{"formula": "Sc4IrPd2", "sg": "R-3m", "xc": "DFT-r2SCAN", "hull distance [meV atom⁻¹]": 51, "cohesive energy of the solid [eV/atom]": 5.33, "DOS at E_F [per eV per atom]": 0.37, "unrenormalised electronic heat capacity coefficient [mJ/(mol K²)]": 6.16, "density ρ [g/cm³]": 7.14, "ΔE_f with SOC [eV/atom]": -0.838}